Computed values

| Formula | Symmetry | Case | Functional | Remark | Result |
|---|---|---|---|---|---|
| Cs3K3CoF8 | C2/m | - | r2SCAN+U | - | electron effective mass me* along the a direction 0.59 m_0; electron effective mass me* along the b direction 0.60 m_0; conduction-band effective mass normal to the (001) plane 0.89 m_0 |
| Cd2GeI6 | R-3m | - | DFT-HSE06 | - | calculated bandgap energy 2.7 eV |
| La2W2Si2C | C2/m | - | DFT-r2SCAN | - | modulus of rigidity (G) 68.0 GPa; elastic modulus 172 GPa; Poisson ratio (ν) 0.27; density 8.69 g/cc; modulus of hydrostatic compression 119 GPa; A^U 0.71 |
| Y-Ni-Zn compound YNi5Zn7 | Imm2, no. 44 | - | DFT-r2SCAN | - | modulus of rigidity (G) 54 GPa; elastic modulus 144 GPa |
| zinc cobalt fluoride ZnCo2F6 | P-31m, no. 162 | T = 300 K | r2SCAN+U | - | heat-carrier mean free path (median) 19 nm; median vg (heat carriers) 2.8 km/s; median lifetime of heat-carrying phonons 5.7 ps |
| Sn3SbTe4 | I4/mmm, no. 139 | - | r2SCAN+rVV10 | - | N(EF) including spin-orbit coupling 0.34 per eV per atom |
| Nb-Mo-Mn compound Nb5MoMn4 | P4/mmm, no. 123 | - | DFT-r2SCAN | - | CIE 1976 lightness 84; CIELAB a* 0.00; color parameter b* 1; C* (CIELAB color) 1 |
| BaS3 | P-421m | O on S's site, site 4e at 0.18 0.68 0.48 | DFT-HSE06 | - | E(0/+) - E_VBM 0.37 eV; E_CBM - E(0/+) 2.10 eV |
| Ta-Ni-Ga compound TaNi4Ga3 | R-3m, no. 166 | - | DFT-r2SCAN | - | CIE 1976 lightness 75; CIELAB a* -1; color parameter b* -1; C* (CIELAB color) 1 |
| L12 CrPt3 | Pm-3m | at 600 K | DFT-r2SCAN | - | cubic anharmonic force as a percentage of the harmonic force at classical thermal displacements 22; percentage contribution of four-phonon processes to the scattering of heat-carrying phonons 11; percentage of lattice thermal conductivity from wave-like tunnelling 5 |
| Sc-Pd-Ag compound Sc4Pd3Ag | P4/mmm, no. 123 | - | DFT-r2SCAN | - | ε1 at 633 nm -4.6; ε2 at 633 nm 5.5 |
| Fe-Co compound Fe2Co13 | P-1, no. 2 | - | DFT-r2SCAN | - | magnetic moment per atom 2.0 Bohr magnetons per atom |
| titanium tin oxide Ti7Sn3O20 | Cmmm, no. 65 | titanium-site manganese | r2SCAN, against HSE06's band edges | - | acceptor ionization energy ΔEA from the valence band edge 2.11 eV; depth of the deepest CTL from the closest band edge 1.19 eV |
| C7H5AgN2 | P21/c, no. 14 | - | r2SCAN+rVV10 | - | energy spacing of the two uppermost valence bands 0.00 eV |
| Pt2B | Pnnm | - | DFT-r2SCAN | - | density 16.95 g/cc; energy above the convex hull of competing phases -42 meV per atom; cohesive energy 6.14 eV/atom; DOS at EF 0.20 per eV per atom |
| calcium cadmium nitride Ca3CdN | Pm-3m, no. 221 | - | DFT-r2SCAN | - | formation energy from the elements -0.7 eV/atom |
| TeSe2 | P21, no. 4 | free carriers (electrons) | r2SCAN+SOC | The undoped crystal's own electrons and holes change the coefficient by 10 μV/K or more up to 10¹⁹ per cm³ at 900 K, and the second set's often at heavier doping and lower temperature too. Those values hang on the gap, and on giving electrons and holes the same relaxation time. r2SCAN usually makes a gap too narrow. HSE06 gives these bands a gap of 1.25 eV | Seebeck coefficient (1e+18 cm⁻³ doping, 900 K) -259 μV K⁻¹; Seebeck coefficient (1e+19 cm⁻³ doping, 900 K) -486 μV K⁻¹; Seebeck coefficient (1e+20 cm⁻³ doping, 900 K) -302 μV K⁻¹; Seebeck coefficient (1e+21 cm⁻³ doping, 900 K) -124 μV K⁻¹ |
| barium rhodium iridium oxide BaRhIrO6 | P312, no. 149 | T = 300 K | DFT-r2SCAN | - | wavenumber below which vibrational modes carry 50% of the heat current 57 cm⁻¹; wavenumber below which vibrational modes carry 90% of the heat current 231 cm⁻¹ |
| Sc-Ni-Ir-In compound Sc2NiIrIn4 | Amm2, no. 38 | - | DFT-r2SCAN | - | absorption cross section per unit volume of a small sphere in water from 400 to 700 nm 15 μm²/μm³; absorption cross section per unit volume of a small sphere in water from 700 to 1350 nm 5.5 μm²/μm³ |
| CuAs2F8 | C2/m, no. 12 | - | r2SCAN+U+rVV10 | - | E above hull 120 meV per atom; density 3.67 g/cc |
| ScBaSe2F | P4/mmm, no. 123 | - | DFT-r2SCAN | - | stiffness coefficient c11 129 GPa; stiffness coefficient c12 37.5 GPa; stiffness coefficient c13 28.5 GPa; stiffness coefficient c33 150 GPa; stiffness coefficient c44 36.0 GPa; stiffness coefficient c66 36.9 GPa |
| ZnAl2Si4P2S | R3m | - | DFT-r2SCAN | - | elastic modulus 133 GPa |
| Lu2OsB6 | Pbam | - | DFT-r2SCAN | - | B 2p orbital occupancy per atom 2.5; occupied B 2p band center relative to the Fermi level -4.98 eV |
| OsSi4As4 | P1 | on the lattice of OsSi4P4 | DFT-HSE06 | - | calculated bandgap energy 2.0 eV |